Simulation summary

Compound & Space group & Functional & Result \\
\hline
La8Ru3Ir & No. 8 & DFT (r2SCAN) & PDOS(EF) of lanthanum 5d orbitals per eV per atom of La 0.73; PDOS(EF) of lanthanum 4f orbitals per eV per atom of La 0.054; PDOS(EF) of ruthenium 4d orbitals per eV per atom of Ru 0.15; PDOS(EF) of iridium 5d orbitals per eV per atom of Ir 0.11 \\
Pt2VSe6 & P21/m & r²SCAN+rVV10 & PDOS(EF) of platinum 5d orbitals per eV per atom of Pt 0.037; PDOS(EF) of vanadium 3d orbitals per eV per atom of V 0.39; PDOS(EF) of selenium 4p orbitals per eV per atom of Se 0.16 \\
MoGa5 & No. 182 & DFT (r2SCAN) & PDOS(EF) of molybdenum 4d orbitals per eV per atom of Mo 0.42; PDOS(EF) of gallium 4s orbitals per eV per atom of Ga 0.018; PDOS(EF) of gallium 4p orbitals per eV per atom of Ga 0.058 \\
TiTaMnFe & No. 99 & DFT (r2SCAN) & PDOS(EF) of titanium 3d orbitals per eV per atom of Ti 0.16; PDOS(EF) of tantalum 5d orbitals per eV per atom of Ta 0.14; PDOS(EF) of manganese 3d orbitals per eV per atom of Mn 0.16; PDOS(EF) of iron 3d orbitals per eV per atom of Fe 0.40 \\
La2NiAg3 & Pmm2 & DFT (r2SCAN) & PDOS(EF) of lanthanum 5d orbitals per eV per atom of La 1.21; PDOS(EF) of lanthanum 4f orbitals per eV per atom of La 0.12; PDOS(EF) of nickel 3d orbitals per eV per atom of Ni 0.43; PDOS(EF) of silver 4d orbitals per eV per atom of Ag 0.044 \\
CeNpAsO & No. 4 & r²SCAN+rVV10 & PDOS(EF) of oxygen 2p orbitals per eV per atom of O 0.042 \\
SrAu4Te & No. 216 & DFT (r2SCAN) & PDOS(EF) of strontium 4d orbitals per eV per atom of Sr 0.002; PDOS(EF) of gold 5d orbitals per eV per atom of Au 0.001; PDOS(EF) of tellurium 5s orbitals per eV per atom of Te 0.001; PDOS(EF) of tellurium 5p orbitals per eV per atom of Te 0.004 \\
BaPdIn3 & Cmcm & DFT (r2SCAN) & PDOS(EF) of barium 5d orbitals per eV per atom of Ba 0.40; PDOS(EF) of palladium 4d orbitals per eV per atom of Pd 0.18; PDOS(EF) of indium 5s orbitals per eV per atom of In 0.052; PDOS(EF) of indium 5p orbitals per eV per atom of In 0.32 \\
Mo3Fe2N & No. 213 & DFT (r2SCAN) & PDOS(EF) of molybdenum 4d orbitals per eV per atom of Mo 0.60; PDOS(EF) of iron 3d orbitals per eV per atom of Fe 0.97; PDOS(EF) of nitrogen 2p orbitals per eV per atom of N 0.081 \\
ordered ScTe0.5S0.5 & No. 194 & DFT (r2SCAN) & PDOS(EF) of scandium 3d orbitals per eV per atom of Sc 0.56; PDOS(EF) of tellurium 5s orbitals per eV per atom of Te 0.003; PDOS(EF) of tellurium 5p orbitals per eV per atom of Te 0.025; PDOS(EF) of sulfur 3p orbitals per eV per atom of S 0.014 \\
La3RhNTe & No. 11 & r²SCAN+rVV10 & PDOS(EF) of lanthanum 5d orbitals per eV per atom of La 0.64; PDOS(EF) of lanthanum 4f orbitals per eV per atom of La 0.043; PDOS(EF) of rhodium 4d orbitals per eV per atom of Rh 0.097; PDOS(EF) of nitrogen 2p orbitals per eV per atom of N 0.077; PDOS(EF) of tellurium 5s orbitals per eV per atom of Te 0.009; PDOS(EF) of tellurium 5p orbitals per eV per atom of Te 0.11 \\
Mg3Pd12In & No. 123 & DFT (r2SCAN) & PDOS(EF) of palladium 4d orbitals per eV per atom of Pd 0.93; PDOS(EF) of indium 5s orbitals per eV per atom of In 0.21; PDOS(EF) of indium 5p orbitals per eV per atom of In 0.17 \\